Simulation summary

1. ZnBe$_{3}$O$_{4}$ (space group I$\bar{4}$2m), B$_{\mathrm{i}}$ defect: r²SCAN B–host binding energy for a single guest atom -6.09 eV, lattice volume expansion due to a single boron interstitial 14.0 Å3, difference in total cell magnetic moment (with minus without one interstitial B atom) 1 Bohr magnetons